Simulation summary

As$_2$GaInO$_8$ [C2]; DFT-PBEsol (remark: doubtful: two programs disagree under PBEsol); volume of the unit cell (24 atoms): 373.0 Å³
Si$_4$Ta$_3$TiZr [P2$_1$]; DFT (r2SCAN); volume of the unit cell: 289.1 Å³; number of atoms in the cell: 18
CoCuAl [Imma]; MACE-MPA-0 (machine-learned potential); volume of the unit cell (Z = 4): 151.0 Å³
HgTaS2 [Pbcm]; r²SCAN+rVV10; volume of the conventional unit cell: 344.2 Å³; number of formula units Z: 4
V6O11 [P-1]; r²SCAN+rVV10; unit-cell volume: 335.9 Å³; number of formula units Z: 2
F$_6$LiMoRb$_2$ [Fm-3m]; DFT (r2SCAN); cell volume: 577.6 Å³; number of formula units Z: 4
Sc2Cu [I4/mmm]; PET-OMat-S (machine-learned potential); conventional cell volume (6 atoms): 119.4 Å³
rock-salt SrSe [Fm-3m]; CHGNet 0.3.0+D3(BJ) (machine-learned potential); cell volume (Z = 4): 241.1 Å³
FeAsO4 [P3121]; DFT-PBE; conventional cell volume (18 atoms): 288.5 Å³
As$_2$BaNiZn [I-4m2]; SevenNet-l3i5 (machine-learned potential); unit-cell volume: 214.2 Å³; number of atoms in the cell: 10
C$_4$H$_6$N$_2$S$_2$Ge [Pmmn]; r²SCAN+D3(BJ); unit cell volume (Z = 2): 391.8 Å³
omeiite (As$_2$Os) [Pnnm]; DFT (r2SCAN); volume of the conventional unit cell (6 atoms): 102.4 Å³